At the vdW-DF-cx level, clinopyroxene CaFeSi₂O₆ shows an enthalpy of formation of -2.61 eV/atom. In the lab, it shows a formation enthalpy of -2849.2 kJ/mol (hedenbergite, 298 K).

According to r²SCAN+U+rVV10, Cu1 Gd3 O6 (space group P1̄) has an enthalpy of formation of -3.03 eV/atom.

At the DFT-r2SCAN level, Sb1 Ti1 Y1 (space group I4/mmm) shows an enthalpy of formation of -0.88 eV/atom.

At the r²SCAN+rVV10 level, Li2CdGeO4 (space group Pmn21) shows an enthalpy of formation of -1.97 eV/atom.

According to rVV10, Mn1 Ni1 O6 Pd1 (space group P312) has an enthalpy of formation of -1.03 eV/atom.

According to DFT (LDA), Ag2HgSnS2TeSe (space group P1) (remark: doubtful: it includes the strain energy of another functional's geometry) has an enthalpy of formation of -0.19 eV/atom.

According to DFT (LDA), In5Ga3Bi8 (space group C2/m) (remark: doubtful: it includes the strain energy of another functional's geometry) has an enthalpy of formation of 0.08 eV/atom.

At the DFT-r2SCAN level, Ag2TeO5 (space group Cc) shows an enthalpy of formation of -0.56 eV/atom.

According to HSE06+D3, Al2Mo3O12 (space group P21/c) (remark: D3 may have made this false) has an enthalpy of formation of -2.26 eV/atom.

According to DFT-r2SCAN, Ag2 Nb1 Pd5 (space group I4/mmm) has an enthalpy of formation of -0.28 eV/atom.

According to r²SCAN+rVV10, Cu3Ga2P4 (space group P-4m2) (no spin) has an enthalpy of formation of -0.21 eV/atom.

At the r²SCAN+rVV10 level, S1 Si1 Te1 (space group I2₁2₁2₁) shows an enthalpy of formation of -0.37 eV/atom.

According to DFT-r2SCAN, Ag3 Pd4 Zn1 (space group P4/mmm) has an enthalpy of formation of -0.22 eV/atom.

At the DFT-PBEsol level, Al4 Pt5 W1 (space group P4/mmm) shows an enthalpy of formation of -0.76 eV/atom.

According to r²SCAN+rVV10, C₁₆H₁₀BrF₃N₂O (space group P1̄) has an enthalpy of formation of -0.22 eV/atom.

At the r²SCAN+rVV10 level, Bi2 In6 Sn1 (space group Amm2) shows an enthalpy of formation of 0.05 eV/atom.

At the DFT-r2SCAN level, Ga2 Hf1 Ni3 (space group P6₃/mmc) shows an enthalpy of formation of -0.53 eV/atom.

At the PET-OMat-S (machine-learned potential) level, Ni1 Ti1 (space group P4/nmm) shows an enthalpy of formation of -0.33 eV/atom. Experimentally, Ni1 Ti1 (phase not stated) has a formation enthalpy of -16.05 kcal/mol, or -0.348 eV/atom (298 K).

At the DFT-r2SCAN level, Hf1 Ir4 Sb3 Sn1 Ti3 (space group P4̄3m) shows an enthalpy of formation of -0.88 eV/atom.

At the DFT-r2SCAN level, Y2Cu4Ga3Sn (space group P-4m2) shows an enthalpy of formation of -0.45 eV/atom.

According to DFT-r2SCAN, Co1 Er8 Ga3 (space group P6₃mc) has an enthalpy of formation of -0.47 eV/atom.

At the AM05 level, Ru1 Ti3 Zn4 (space group P4/mmm) (remark: doubtful: it includes the strain energy of another functional's geometry) shows an enthalpy of formation of -0.25 eV/atom.

According to optB88-vdW, Au1 Br2 Cl1 Na4 (space group P2/m) has an enthalpy of formation of -1.47 eV/atom.

At the SevenNet-l3i5 (machine-learned potential) level, Ir2 Mo5 Nb1 (space group P4̄m2) shows an enthalpy of formation of -0.22 eV/atom.